First-principles data

Task: estimate the DFT (PBEsol) result for thorium monoselenide in Fm3̄m.
Answer: volume of the unit cell 202.5 Å³, number of atoms in the cell 8 and volume per atom 25.31 Å³